Nb3CN2 in P-62m / r2SCAN / D(E) averaged from about 0.2 eV below to about 0.2 eV above EF 0.432 states/eV per atom / isotropically averaged Drude plasma energy 3.503 eV / in-plane Drude plasma frequency 3.526 eV / ħω_p,c 3.458 eV / direction-averaged ρλ 14.91 10⁻¹⁶ Ω m² / resistivity–mean free path product in the basal plane 14.75 10⁻¹⁶ Ω m²
Heusler Co2MnSb in Fm-3m / r2SCAN / peak center of the strongest Raman line 226 cm⁻¹
MoF5 in C2/m / r2SCAN+U+rVV10 / high-frequency edge of the phonon DOS 786 cm⁻¹ / highest LO phonon frequency at Γ 786 cm⁻¹ / centroid of the phonon DOS 309 cm⁻¹ / Debye temperature from the mean phonon frequency 593 K / largest phonon DOS gap 184 cm⁻¹ / ZPE 57.5 meV per atom
Li2GeO3 in C2/m / r2SCAN / shortest Ge–O distance 1.90 angstrom / shortest Li–O distance 2.01 angstrom